{"compound": "9R-barium manganese trioxide", "space_group": "R-3m, no. 166", "system": "for T = 600 K", "method": "r2SCAN+U", "median heat-carrier MFP [nm]": 14, "median heat-carrier speed [km s⁻¹]": 2.8, "median relaxation time of heat-carrying phonons [ps]": 5.2}
{"compound": "LiPdP", "space_group": "F-43m, no. 216", "method": "SCAN", "average volume per atom [A^3/atom]": 14.7}
{"compound": "CsZnIn2Cl5", "space_group": "I4/mcm, no. 140", "method": "r2SCAN+rVV10", "calculated direct band gap [eV]": 2.86}
{"compound": "BaCo(PO4)2", "space_group": "R-3, no. 148", "system": "for T = 600 K", "method": "r2SCAN+U", "phonon thermal conductivity along the a axis [W/m-K]": 3.7, "lattice thermal conductivity along the b axis [W/m-K]": 3.7, "κ_L,c [W/m-K]": 1.7}
{"compound": "Al4NAs2Sb", "space_group": "I-4, no. 82", "method": "r²SCAN", "frequency of the lowest Γ-point optical mode (negative values denote imaginary frequencies) [cm⁻¹]": 111.5}
{"compound": "magnesium dititanate", "space_group": "C2/c, no. 15", "system": "for T = 300 K", "method": "r²SCAN", "phonon thermal conductivity [W/m-K]": 7.3, "lattice thermal conductivity κ_pure of isotopically pure material [W/m-K]": 7.3, "lattice thermal conductivity at a grain size of 100 nm [W/m-K]": 5.3, "thermal diffusivity of the lattice [mm²/s]": 2.5, "constant-volume heat capacity [MJ/(m³ K)]": 2.89, "heat-capacity-weighted relative anharmonic linewidth (% of phonon frequency)": 2.5}
{"compound": "Pt3B2", "space_group": "R-3c, no. 167", "method": "r²SCAN", "volume-normalised absorption cross-section of a small spherical particle in water over 400–700 nm [μm²/μm³]": 11, "volume-normalised absorption cross-section of a small spherical particle in water over 700–1350 nm [μm²/μm³]": 5.8}
{"compound": "chlorothiazide form I (C7H6ClN3O4S2)", "system": "(001) in-plane biaxial strain of +0.5%", "method": "r2SCAN+D3(BJ)-ATM", "remark": "doubtful", "electron effective mass [m₀]": 4.73}
{"compound": "Bi2(TeO4)(TeO3)2", "space_group": "C2/c, no. 15", "method": "G₀W₀@r2SCAN", "lowest direct E_g^QP (G0W0 from r2SCAN) [eV]": 5.04, "minimum direct gap minus fundamental gap from G0W0 on top of r2SCAN [eV]": 0.06}
{"compound": "SrMgPt2Ga2", "space_group": "P-3m1, no. 164", "method": "r²SCAN", "n(Pt 5d) per atom summed over filled states": 9.2, "centroid of the occupied Pt 5d PDOS (E_F = 0) [eV]": -3.41, "n(Ga 4s) per atom summed over filled states": 1.4, "centroid of the occupied Ga 4s PDOS (E_F = 0) [eV]": -6.62, "n(Ga 4p) per atom summed over filled states": 2.6, "centroid of the occupied Ga 4p PDOS (E_F = 0) [eV]": -3.12}
{"compound": "Pb4Sn2Ta2O13", "space_group": "Imm2, no. 44", "method": "r²SCAN", "average volume per atom [A^3/atom]": 14.3}
{"compound": "Cu2GaAlO4", "space_group": "P-3m1, no. 164", "system": "V_O defect, 2d site at (1/3, 2/3, 0.09)", "method": "r2SCAN with HSE06 band edges", "remark": "further charges may be stable", "ε(2+/0) − E_v [eV]": 0.50, "E_c − ε(2+/0) [eV]": 2.39}
{"compound": "C18H20Ag2N4O6S2", "space_group": "P-1", "method": "r2SCAN+rVV10", "single-crystal elastic constant C45 [GPa]": -3.3, "single-crystal elastic constant C46 [GPa]": -1.6, "single-crystal elastic constant C56 [GPa]": -1.1}
{"compound": "Mg2RuH6", "space_group": "Fm-3m, no. 225", "method": "GGA-PBEsol", "average volume per atom [A^3/atom]": 7.9}
{"compound": "NiRuSe4", "space_group": "P2_1/c, no. 14", "method": "r²SCAN", "nearest-neighbour spacing d(Se–Se) [angstrom]": 2.42, "d_NN(Ru–Se) [angstrom]": 2.48, "d_NN(Ni–Se) [angstrom]": 2.52}
{"compound": "TaIrAl", "space_group": "I4mm, no. 107", "method": "r²SCAN", "DOS at the Fermi level (SOC included) [per eV per atom]": 0.56, "cohesive energy E_c including the spin-orbit interaction [eV/atom]": 6.51}
{"compound": "LaScMnGe2", "space_group": "I-4m2, no. 119", "method": "r²SCAN", "net magnetization [μB/atom]": 0.00}
{"compound": "Li2MgIn", "space_group": "Fm-3m", "method": "r²SCAN", "superconducting energy gap [meV]": 0.025, "London penetration length [nm]": 34, "superconducting coherence length [nm]": 6300, "γ (with electron-phonon mass enhancement) [mJ/(K² mol of formula units)]": 3.7, "N(E_F) for both spins [per eV per atom]": 0.29, "plasma frequency [eV]": 6.7}
{"compound": "HgAsS2Br", "space_group": "P2_1/m, no. 11", "method": "r2SCAN+rVV10", "formation energy [eV/atom]": -0.26}
{"compound": "Ta2W2Ru", "space_group": "C2/m, no. 12", "method": "r²SCAN", "ρ_calc [g cm⁻³]": 17.05, "average nearest-neighbor distance ⟨d_NN⟩ [angstrom]": 2.712, "a [angstrom]": 13.16, "unit cell dimension b [angstrom]": 4.425, "c [angstrom]": 2.808, "interaxial angle β in the conventional cell [°]": 98.25}
{"compound": "FeSc2S4", "space_group": "Fd-3m", "method": "r²SCAN", "average partial charge on iron by Bader partitioning [e]": 1.15, "average partial charge on scandium by Bader partitioning [e]": 1.88, "average partial charge on sulfur by Bader partitioning [e]": -1.23}
{"compound": "Zn3BeO4", "space_group": "I-42m, no. 121", "method": "r²SCAN", "n (E ⊥ c)": 1.973, "n_c": 1.972}
{"compound": "C12H21BrO3", "space_group": "P-1, no. 2", "method": "r2SCAN+rVV10", "m_e* (17° from [1−10]) [m₀]": 1.5, "m_e* (8° from [110]) [m₀]": 9.5}
{"compound": "ZrMoO4", "space_group": "I41/amd", "system": "(110) surface, 3.5 Å film", "method": "r²SCAN", "surface IP [eV]": 3.73}
{"compound": "BaNiSn3", "space_group": "Pmn2_1, no. 31", "method": "r²SCAN", "real dielectric function ε_1(633 nm)": -7.2, "imaginary relative permittivity (2nk) at 633 nm": 21}
{"compound": "WO3", "space_group": "Im-3", "method": "HSE", "calculated band gap E_g [eV]": 2.07, "expt.": "WO3 (P21/c): band gap 2.75 eV (crystalline)"}
{"compound": "Sr3Pd2Ge4", "space_group": "C2/m, no. 12", "method": "r²SCAN", "single-crystal elastic constant C44 [GPa]": 33.3, "single-crystal elastic constant C55 [GPa]": 44.5, "single-crystal elastic constant C66 [GPa]": 32.2, "single-crystal elastic constant C15 [GPa]": -9.7, "single-crystal elastic constant C25 [GPa]": -16.0, "single-crystal elastic constant C35 [GPa]": -19.6}
{"compound": "Rb3VO3Se", "space_group": "P2_1/m, no. 11", "method": "HSE", "calculated band gap E_g [eV]": 3.99}
{"compound": "SrAg2O2", "space_group": "I41/amd", "system": "holes", "method": "HSE06 + SOC", "max. power factor/τ (T = 300 K) [×10¹⁰ W/(m K² s)]": 9.3, "max. power factor/τ (T = 600 K) [×10¹⁰ W/(m K² s)]": 18, "max. power factor/τ (T = 900 K) [×10¹⁰ W/(m K² s)]": 21}
{"compound": "tetragonal NbAs(001)/orthorhombic ZnSb(100) interface", "method": "r2SCAN+rVV10", "shortest nearest-neighbor distance across the interface [angstrom]": 2.69}
{"compound": "Sr2Ga3Si", "space_group": "Fmmm", "method": "r²SCAN", "single-crystal elastic constant C11 [GPa]": 149, "single-crystal elastic constant C12 [GPa]": 12.3, "single-crystal elastic constant C13 [GPa]": 28.1, "single-crystal elastic constant C22 [GPa]": 92.1, "single-crystal elastic constant C23 [GPa]": 13.0, "single-crystal elastic constant C33 [GPa]": 150}
{"compound": "Li4InAsO6", "space_group": "C2, no. 5", "system": "Li_In defect", "method": "r2SCAN with HSE06 band edges", "ε(−/2−) − E_v [eV]": 1.92, "E_c − ε(−/2−) [eV]": 2.97}